Calculated properties

r2SCAN+rVV10 run on Rb3Sc3PaS8 (R-3m) finished: electron density of states mass = 0.53 m_e, effective density of conduction states at 300 K = 9.7e+18 per cm³, distance to the next conduction band of its spin = 0.10 eV, distance to the conduction bottom of the other spin = 0.08 eV, hole mass = 24 m_e, hole density of states mass = 7.3 m_e
HSE06 + spin-orbit coupling run on Zn0.25Mg0.75Se/Hg0.375Cd0.625S, strained to InP (110) finished: electron barrier from the first layer into the second = -1.388 eV, hole barrier from the first layer into the second = -0.335 eV, computed first layer's gap = 3.093 eV, computed second layer's gap = 1.369 eV